Compound, Symmetry, Case, Method, Remark, Result
orthorhombic Ba4TeSe3, #47, -, r2SCAN and r2SCAN+rVV10, -, high-frequency dielectric constant ε_∞ 4.96; vibrational part of the static dielectric constant 7.39; refr. index 2.23; birefringence δ 0.004; sub-gap reflectivity R 0.145; α_e 41.2 Å³ per formula unit
LiCN, Pnma, -, r²SCAN, -, B/G 1.82; longitudinal sound velocity 3.63 km/s; speed of sound (transverse waves) 2.04 km/s; mean sound speed 2.27 km/s; Debye temp. 261 K; glass limit of κ_lat 0.64 W/mK
hexagonal Ni4GdB, #191, -, "PBEsol+DMFT at 600 K with a fixed double counting, paramagnetic", -, band gap of the paramagnetic state from DMFT 0.0 eV; correlation-induced mass enhancement calculated with DMFT 1.31; Sommerfeld coefficient γ per formula unit from DMFT 6.1 mJ/(mol K²); largest equal-time local moment along one axis in DMFT 1.04 μB; largest long-lived local moment of the paramagnet along a single axis from dynamical mean-field theory 0.09 μB
monoclinic C6H13NO4, #13, -, r2SCAN+SOC, -, VB spin splitting 0.00 meV; spin-splitting parameter α of the valence band 0.00 eV Å; spin-orbit-induced spin splitting in the conduction band 0.00 meV; linear spin-splitting coefficient of the conduction band 0.00 eV Å
orthorhombic Al2CaSiN4, #31, 600 K, r²SCAN, -, frequency ω at which the normalized cumulative κ_L of 100 nm grains reaches 50% 134 cm-1; frequency ω at which the normalized cumulative κ_L of 100 nm grains reaches 90% 398 cm-1
hexagonal FeS (iron(II) sulfide), #194, -, HSEsol, without LO-TO splitting, highest-frequency Γ mode without LO–TO splitting 392 cm-1
NaV3(SO4)2(OH)6, R-3m, -, r2SCAN+U, -, EFG V_zz (S) -1.51 ×10²¹ V/m²; quadrupole asymmetry parameter for sulfur 0.00; S quadrupolar coupling constant C_Q (absolute value) 2.53 MHz; highest nuclear quadrupole resonance frequency of sulfur 1.26 MHz
monoclinic InAgF4, #14, free carriers (electrons), HSE06+SOC, -, (PF/τ)_max (300 K) 2.9 ×10¹⁰ W/(m K² s); (PF/τ)_max (600 K) 8.1 ×10¹⁰ W/(m K² s); (PF/τ)_max (900 K) 15 ×10¹⁰ W/(m K² s)
MgTiRuIr, F-43m, -1% biaxial strain in the (111) plane, r²SCAN, without LO-TO splitting, highest-frequency Γ mode without LO–TO splitting 357 cm-1
trigonal PdBiSbO6, #149, -, r²SCAN, -, bulk modulus K 151 GPa
cubic barium zirconate, #221, Li(i), a hydrogen-like model (on r2SCAN's band mass), a hydrogen-like estimate, depth of the donor charge transition level from the CBM 0.00 eV; deepest defect level measured from the nearest band edge 0.00 eV
tetragonal Mn2CrSi (110), #123, thickness t = 5.9 Å, PBEsol+DMFT, -, largest persistent d-electron local moment in the paramagnet 1.066 μB; max. d-shell μ_inst 2.278 μB; QP mass enhancement 1.954
tetragonal W8Cr7BeSr16O48, #87, -, r2SCAN+U, -, ρ_calc 6.93 g/cm^3; energy relative to the most stable decomposition products 33 meV per atom
TixCe1−xO2 (x = 0.925), #61, configurationally random alloy, HSE, -, calculated energy gap including spin-orbit interaction 3.80 eV
tetragonal Zn2MnSc3, #123, -, r²SCAN, -, Zn quadrupolar coupling constant C_Q (absolute value) 1.01 MHz; highest nuclear quadrupole resonance frequency of zinc 0.304 MHz
α-mercuric chromate, -, -, r²SCAN, -, VB1–VB2 splitting 0.00 eV